r2SCAN meta-GGA predicts that OsGdSr2O6 (space group P21/c) has a zz component of the Sr electric-field-gradient tensor in its principal axis system of -4.57 ×10²¹ V/m², a Sr quadrupolar asymmetry parameter ηQ of 0.34, a magnitude of e²qQ/h at the Sr site of 33.7 MHz, a frequency of the uppermost Sr NQR line of 5.56 MHz and a zz component of the Gd electric-field-gradient tensor in its principal axis system of 2.49 ×10²¹ V/m².

DFT (PBEsol) gives ordered Sr0.5Ca0.5AuF4 (space group I422) a formation energy per atom of -2.31 eV per atom.

r2SCAN meta-GGA predicts that Bi2SrO6 (space group P-31m) has a ρ of 6.92 g/cm³, a formation energy with respect to competing phases of 21 meV per atom and a cohesive energy per atom of 4.09 eV per atom.

r2SCAN meta-GGA gives V2Sn (space group I4/mmm) (+2% biaxial strain in the (100) plane) a lowest optical phonon frequency at Γ (imaginary shown as negative) of 167.4 1/cm.

r2SCAN meta-GGA gives TaHf3Sb (space group C2/m) an atomic volume of 20.9 Å³/atom.

r2SCAN meta-GGA gives Pd6UCa (space group P4/mmm) a mean Ca Bader volume of 11.7 Å^3, a mean U Bader volume of 17.5 Å^3 and a mean Pd Bader volume of 18.2 Å^3.

r2SCAN+rVV10 gives Rb2PtP2 (space group Cmcm) a mean Rb Bader volume of 28.5 Å^3, a mean Pt Bader volume of 23.8 Å^3 and a mean P Bader volume of 29.9 Å^3.

Stillinger-Weber (force field) predicts that Cd3STe2 (space group Imm2) ((001) biaxial strain, ε = -2%) (remark: without LO-TO splitting) has a highest-frequency Γ mode without LO–TO splitting of 354 1/cm.

r2SCAN meta-GGA gives the dilute limit of Cu doping in Al6Fe (space group Cmcm) (remark: it replaces Al) a solution enthalpy at the solid solubility limit of 0.16 eV and a volume difference relative to the pure host of -3.8 Å³ per solute atom.

r2SCAN meta-GGA predicts that AgNaF3 (space group P21/c) has a mean Na Bader volume of 8.4 Å^3, a mean Ag Bader volume of 16.1 Å^3 and a mean F Bader volume of 15.2 Å^3.

r2SCAN meta-GGA predicts that Pt3Si (space group P21/m) has a distance between the nearest platinum and silicon atoms of 2.43 Å.

r2SCAN+rVV10 with HSE06 band edges predicts that ThTe(110) (Pm-3m) on top of GeTe(100) (Fm-3m) (remark: this method failed a lab check: a barrier's change between two metals on one substrate) has an n-SBH of 0.147 eV and a p-SBH of 0.135 eV.

r2SCAN+rVV10 predicts that CuPt-ordered In0.5Ga0.5As (space group R3m) (600 K) has a phonon thermal conductivity in the a direction inside one 100 nm grain of 5.2 W/m-K, a b-axis κph within one 100 nm crystallite of 5.2 W/m-K and a c-axis lattice thermal conductivity of a single 100 nm grain of 4.0 W/m-K.

r2SCAN meta-GGA predicts that Nb3C4 (space group Immm) has a density of states within about 0.2 eV of the Fermi energy of 0.449 states/eV per atom, a Hill-averaged shear modulus GH of 104.4 GPa, a polycrystalline Young's modulus (Hill) of 276.9 GPa, a Poisson's ratio νH in the Hill approximation of 0.326, a longitudinal sound speed in the polycrystalline material of 7.381 km/s and a S-wave velocity of the polycrystalline material of 3.753 km/s.

r2SCAN meta-GGA predicts that SnIn2Rh (space group Cmcm) has an electronic density of states at the Fermi level N(EF) of 0.33 per eV per atom.

r2SCAN+U+rVV10 shifted to the HSE06 gap predicts that MnHgBr3 (space group C2/m) has a long-wavelength refractive index of 2.17, a high-frequency dielectric constant of 4.69, an index of refraction n for 589 nm light of 2.28, an optical birefringence (λ → ∞) of 0.382, a birefringence (λ = 589 nm) of 0.501 and an Abbe number (νd) of 13.

r2SCAN+rVV10 predicts that ZnPtSrBa (0001) (space group R3m) (top layer Sr, then PtZn) has a workfunction of 2.69 eV.

HSE06 hybrid DFT predicts that Ag2SeO4 (1 1 1) (space group Fddd) (top layer Ag, then O, from the bulk band edges) has a surface electron affinity (EA) of 4.68 eV.

r2SCAN meta-GGA gives ThGd2SrAs4 (space group P2/c) a ρ of 7.06 g/cm³, a formation energy with respect to competing phases of 25 meV per atom and a cohesive energy per atom of 5.06 eV per atom.

revTPSS gives RuFeTi2 (space group Fm-3m) a net magnetic moment μ of 0.00 μB per atom.

r2SCAN+rVV10 predicts that InZnSb (space group Pnma) has a product of resistivity and electron mean free path along the least favourable axis of 217 ×10⁻¹⁶ Ω m².

r2SCAN+rVV10 predicts that Bi2Mn2Ba2O (space group P63/mmc) (remark: may be too low, without LO-TO splitting) has a phonon cutoff frequency of 624 1/cm.

PET-OMat-S (machine-learned potential) predicts that RuTeSe (space group Pmn21) (remark: without LO-TO splitting) has a highest-frequency Γ mode without LO–TO splitting of 248 1/cm.

r2SCAN+rVV10 gives NpInK2Cl6 (space group C2/m) a distance between the nearest neptunium and chlorine atoms of 2.73 Å, a distance between the nearest indium and chlorine atoms of 3.05 Å and a distance between the nearest potassium and chlorine atoms of 3.11 Å.

r2SCAN meta-GGA gives CsS2AtO8 (space group C2/m) a conduction-band density-of-states effective mass of 2.2 m₀, a conduction-band effective DOS at 300 K of 8e+19 cm⁻³, an energy separation between the two lowest conduction bands of 0.60 eV, a hole effective mass of 8.0 m₀, a mdh* of 11 m₀ and a VB effective density of states at 300 K of 9.5e+20 cm⁻³.

r2SCAN meta-GGA gives Li3PaSe4 (space group P2/c) a formation energy per atom of -1.52 eV per atom.

r2SCAN meta-GGA gives Al16Ir7Hf6 (space group Fm-3m) a distance between the nearest iridium and aluminum atoms of 2.50 Å and a distance between the nearest hafnium and aluminum atoms of 2.83 Å.

r2SCAN meta-GGA gives Au3MoTi4 (space group P4/mmm) a ρ of 10.9 g/cm³.

r2SCAN+rVV10 predicts that C9H18F3O3STe2 (space group P-1) has a zz component of the S electric-field-gradient tensor in its principal axis system of 2.61 ×10²¹ V/m², a S quadrupolar asymmetry parameter ηQ of 0.09, a magnitude of e²qQ/h at the S site of 4.38 MHz and a frequency of the uppermost S NQR line of 2.19 MHz.

r2SCAN meta-GGA predicts that RhWTa2 (space group P4/mmm) has an absorptive part of the interband relative permittivity at 3 eV of 17 and an absorptive part of the interband relative permittivity at 5 eV of 15.

r2SCAN+rVV10 gives HgRb6Se4 (10-10) (space group P63mc) (top layer Rb, then 2 Rb) a surface energy of 0.28 J/m2.

r2SCAN meta-GGA gives Ho6Ni2Sn (space group Immm) an occupation n_5d per Ho atom of 2.1, a centroid of the occupied Ho 5d PDOS (EF = 0) of -1.71 eV, an occupation n_3d per Ni atom of 8.8, a centroid of the occupied Ni 3d PDOS (EF = 0) of -2.17 eV, an occupation n_5s per Sn atom of 1.4 and a centroid of the occupied Sn 5s PDOS (EF = 0) of -7.86 eV.